Simulation summary

1. (110)-oriented ZnMg₃Te₄ surface in P4̄3m, #215: r²SCAN+rVV10 E_surf 0.45 J m⁻²
2. (310)-oriented PdAg₂O₃ surface in C2/m, #12: r²SCAN E_surf 1.02 J m⁻²
3. (110)-oriented dittmarite-type KNiPO₄·H₂O surface, top layer H, then O and O: r²SCAN+U E_surf 0.50 J m⁻²
4. (110)-oriented rock salt lead polonide surface, 13.9 Å film: PET-MAD-S 1.6 (machine-learned potential) E_surf 0.20 J m⁻²
5. (112̄0)-oriented Al₃CuTi₄ surface in R3m, #160, 7.1 Å film: HSE (remark: doubtful: it includes the strain energy of another functional's geometry) E_surf 1.67 J m⁻²
6. (001)-oriented TiHoSi surface in P4/nmm, #129: r²SCAN E_surf 0.87 J m⁻²
7. (110)-oriented GaGeO₃ surface in C2/c, #15: r²SCAN E_surf 0.20 J m⁻²
8. (011̄2)-oriented ZnCa₁₇Sr₉O₂₇ surface in R3m, #160: r²SCAN E_surf 0.66 J m⁻²
9. (201̄)-oriented Ca₅Ge₂N₆ surface in C2/m, #12: r²SCAN E_surf 0.98 J m⁻²
10. (011)-oriented SrP₈ surface in P1̄, #2: r²SCAN E_surf 0.57 J m⁻²
11. BaAg2Zn2 in I4/mmm, (100) surface, 9.4 Å film: r²SCAN+SOC E_surf 0.70 J m⁻²
12. PdSn in P63/mmc, (10-11) surface: r²SCAN (remark: perhaps lowered by a distortion) E_surf 1.04 J m⁻²
13. (001)-oriented VZnBiCaO₆ surface in P2₁, #4: r²SCAN (remark: perhaps lowered by a distortion) E_surf 0.58 J m⁻²
14. Sr2Au3GaAl4 in P-4m2, (112) surface, ending in AuAl over Sr2AuGaAl2: r²SCAN E_surf 0.91 J m⁻²
15. MgHg3Te4 in P-43m, (210) surface: r²SCAN E_surf 0.20 J m⁻²
16. Sc4Al2O in I4/mmm, (001) surface: r²SCAN E_surf 0.81 J m⁻²
17. (301̄)-oriented Sb₃Te₂Se₂ surface in C2/m, #12: r²SCAN+rVV10 E_surf 0.23 J m⁻²
18. LaLuO3 in Pnma, (001) surface: r²SCAN+rVV10 E_surf 1.43 J m⁻²
19. beta-MgPd3 in Pm-3m, (111) surface: r²SCAN E_surf 1.37 J m⁻²
20. yttrium nitrate (Y(NO₃)₃) in P2₁/c, #14, (101) slab, top layer half a plane of O, then half a plane of N₂O₄, YO, half a plane of O and NO: r²SCAN+rVV10 E_surf 0.30 J m⁻²
21. (110)-oriented PtRb₂As₂ surface in Cmcm, #63, top layer Rb, then As and Rb: r²SCAN+rVV10 (remark: The ionisation energy lies outside the usual range, so it may be wrong) E_surf 0.33 J m⁻²
22. ZnWN2 in P3m1, (0001) surface: r²SCAN (remark: may be polar) E_surf 1.59 J m⁻²
23. Cs2La2S3 in P-6m2, (0001) surface: r²SCAN+rVV10 E_surf 0.06 J m⁻²
24. (211)-oriented InCu₄Mg surface in F4̄3m, #216: r²SCAN E_surf 1.41 J m⁻²
25. Pt7Cu5 in Pmm2, (010) surface: r²SCAN+rVV10 E_surf 2.13 J m⁻²
26. (110)-oriented InRhZrMg surface in F4̄3m, #216, 4.6 Å film: HSE (remark: doubtful: it includes the strain energy of another functional's geometry) E_surf 1.40 J m⁻²
27. (32̄1̄2)-oriented AlGa₄Cu₃V₁₂N₄ surface in R3, #146: r²SCAN E_surf 2.56 J m⁻²
28. Pb4Sn2TaAsO13 in C2, (110) surface: r²SCAN (remark: may be polar) E_surf 0.97 J m⁻²
29. (101̄0)-oriented 4H-zinc sulphide surface in P6₃mc, #186: r²SCAN E_surf 0.64 J m⁻²
30. (110)-oriented ZnHg₂MgTe₄ surface in I4̄, #82: r²SCAN+rVV10 E_surf 0.35 J m⁻²
31. (202̄3)-oriented AlCo₃Nb₂ surface in P6₃/mmc, #194: r²SCAN E_surf 2.62 J m⁻²
32. (010)-oriented AuCdCsS₂ surface in Cmme, #67, top layer half a plane of Cs, then S: r²SCAN+rVV10 E_surf 0.36 J m⁻²